First-principles data

We ran SOGGA on rhombohedral AlBiLiO6Sc in R3 (ε_[1-100] = +1.5%, uniaxial) and found that its mean electronic relative permittivity is 5.214 and its long-wavelength refractive index (mean over directions) is 2.284.

When monoclinic Cl8Pb3Sn in Cm is calculated with PBEsol, the mean electronic relative permittivity is 4.579 and the long-wavelength refractive index (mean over directions) is 2.140.

When wurtzite boron antimonide is calculated with PBEsol (remark: doubtful), the mean electronic relative permittivity is 11.11 and the long-wavelength refractive index (mean over directions) is 3.333.

We ran r2SCAN on orthorhombic Ga2S2Se in Imm2 (remark: doubtful) and found that its mean electronic relative permittivity is 5.911 and its long-wavelength refractive index (mean over directions) is 2.431.

When CaFe2O4-type strontium indium oxide ((010) in-plane biaxial strain of -1%) is calculated with r²SCAN+D3(BJ), the mean electronic relative permittivity is 4.176 and the long-wavelength refractive index (mean over directions) is 2.043.

When cubic Cl6CsHfRb in F-43m is calculated with r2SCAN, the mean electronic relative permittivity is 2.756, the long-wavelength refractive index (mean over directions) is 1.660 and the birefringence (extraordinary less ordinary index) is 0.000.

When tetragonal Al2As2GaSb in I-4m2 is calculated with PBEsol (remark: doubtful), the mean electronic relative permittivity is 12.47, the mean lattice thermal conductivity at 300 K is 27.26 W/(m K), the lattice thermal conductivity across the c axis at 300 K is 29.60 W/(m K), the mean lattice thermal conductivity at 300 K with a single isotope of each element is 27.62 W/(m K) and the long-wavelength refractive index (mean over directions) is 3.531.

We ran r²SCAN+D4 on CaAl4O7 in C2/c and found that its mean electronic relative permittivity is 2.683 and its long-wavelength refractive index (mean over directions) is 1.638. In the lab, CaAl4O7 (C2/c) shows a refractive index of 1.64 (single crystal, approximate, 0.4% Nd).